DFT results

| compound | symmetry | theory | remark | calculated gap of one spin [eV] |
|---|---|---|---|---|
| Rb₂PaPuSe₄ | No. 10 | HSE06 hybrid DFT | - | 2.92 |
| Ni₄Pt₂O₉ | No. 165 | HSE06 hybrid DFT | - | 3.71 |
| Ba₄HoPt₃O₁₂ | No. 12 | HSE06 hybrid DFT | 4f levels left out | 3.87 |
| Cu₃ZnNi₄O₁₂ | No. 204 | HSE06 hybrid DFT | - | 2.45 |
| NiMnAsO6 | P-31c | HSE06 hybrid DFT | - | 4.00 |
| HfCoNiIn | No. 216 | HSE06 hybrid DFT | - | 0.77 |
| Rb₄Pu₃ZrS₈ | No. 166 | HSE06 hybrid DFT | - | 3.52 |
| CoMn₃N₄ | No. 121 | HSE06 hybrid DFT | - | 2.88 |
| NiInO3 | Pnma | HSE06 hybrid DFT | - | 3.92 |
| Nd4Co3O10 | P21/c | HSE06 hybrid DFT | 4f levels left out | 3.16 |
| Ag₂Mg₂AsO₆ | No. 12 | HSE06 hybrid DFT | - | 3.44 |
| Ba4Nb3O12 | P63mc | HSE06 hybrid DFT | - | 4.65 |
| NiV₉O₁₅ | No. 2 | HSE06 hybrid DFT | - | 4.19 |
| K₃Ag₂VCl₉ | No. 164 | HSE06 hybrid DFT | - | 2.34 |
| Ag2MnAuBr6 | R3 | HSE06 hybrid DFT | - | 3.20 |
| MnF₃ | No. 221 | HSE06 hybrid DFT | - | 7.36 |